Computed values

| Compound | Symmetry | System | Theory | Density of states within about 0.2 eV of the Fermi level [states/eV per atom] | Mean Fermi velocity [10⁵ m/s] |
|---|---|---|---|---|---|
| TaP | P-6m2 | lattice fixed to that of MoP | LDA | 0.157 | 4.606 |